crystal & symmetry & theory & result \\
\hline
Ba$_{2}$TiSnO$_{6}$ & #225 & DFT-PBEsol & cell volume 532.1 Å³; number of atoms in the cell 40 \\
TaVO5 & P2/m & DFT-PBEsol & unit cell volume (14 atoms) 172.9 Å³ \\
C$_{6}$H$_{8}$As$_{2}$ & #14 & r²SCAN+D3(BJ) & cell volume V 340.4 Å³; number of formula units Z 2 \\
Ba$_{3}$S & #67 & DFT-r2SCAN & volume of the unit cell 725.7 Å³; number of formula units Z 4 \\
Hf$_{12}$Pb$_{5}$B$_{6}$Bi$_{4}$ & #189 & DFT-PBEsol & volume of the unit cell (27 atoms) 561.3 Å³ \\
WNb$_{6}$ & #12 & DFT-r2SCAN & cell volume (14 atoms) 246.4 Å³ \\
A15 V3Sn & Pm-3n & HSE12s & volume of the unit cell (Z = 2) 117.7 Å³ \\
C4H10N2S & P21/c & r²SCAN+rVV10 & unit cell volume (Z = 4) 599.1 Å³ \\